| Compound | Symmetry | System | Method | Remark | Result |
|---|---|---|---|---|---|
| rhombohedral K$_{3}$PuBr$_{6}$ | R$\bar{3}$, #148 | - | r²SCAN+U | - | calculated minimum vertical gap between the valence and conduction bands 1.99 eV; calculated fundamental gap including spin–orbit effects 1.83 eV |
| orthorhombic BaHOBr | Pnma, #62 | (010) facet, 4.3 Å film | PBEsol | - | calculated bandgap energy 4.38 eV |
| cubic NbFeRuAl | F$\bar{4}$3m, #216 | - | HSE06 | - | calculated bandgap energy 0.77 eV |
| orthorhombic Ag$_{2}$InAsS$_{4}$ | Fmm2, #42 | - | PET-MAD-S 1.6 (machine-learned potential) | doubtful: the cells may differ in a second way, such as a distortion that only some of them made, so their differences needn't come from the stated change | energy relative to the I$\bar{4}$ ordering -15.06 meV/atom |
| DyTiO3Cl | C2/m | - | r²SCAN+rVV10 | - | ΔE$_{f}$ -3.48 eV per atom |
| monoclinic Mg$_{2}$P$_{2}$Se$_{6}$ | C2/m, #12 | - | r²SCAN+rVV10 and r²SCAN | - | Fröhlich coupling constant α for holes 0.854; stabilisation energy of the hole polaron 30 meV; m$_{pol}$ (holes) 0.93 m0; mean polar LO phonon energy 35 meV |
| trigonal Na$_{3}$V$_{5}$O$_{14}$ | P31m, #157 | - | r2SCAN | - | ΔE$_{f}$ -2.45 eV per atom |
| Na2NbO2(AsO4) | C2/c | - | r²SCAN shifted to the HSE06 gap | - | RI (long-wavelength limit) 1.80; ε$_{∞}$ 3.23; refractive index at a wavelength of 589 nm 1.83; zero-frequency electronic birefringence Δn(0) 0.077; birefringence value (Δn) at λ = 589 nm 0.086; Abbe value 33 |
| Ga(010) coating on Nb-terminated NbB$_{2}$(0001) | - | - | r²SCAN+rVV10 | - | ideal work of separation 3.70 J/m²; adhesion energy W$_{ad}$ (capped at twice the metal's surface energy) 2.64 J/m²; Young–Dupré contact angle 0 °; vertical distance across the interface 2.11 angstrom |
| Pnma Ni3B(010) on P63/mmc NbSe2(0001) | - | - | r²SCAN+rVV10 | - | ideal work of separation 2.30 J/m²; smallest cross-interface atomic separation 2.18 angstrom; work function difference (Ni$_{3}$B minus NbSe$_{2}$) -0.94 eV |
| tetragonal MgGaSn$_{2}$ | P4/mmm, #123 | - | r2SCAN | - | electronic density of states at the Fermi level N(E$_{F}$) 0.44 per eV per atom |
| monoclinic InBiS$_{2}$ | C2/c, #15 | - | r2SCAN | - | ΔE$_{f}$ -0.52 eV per atom |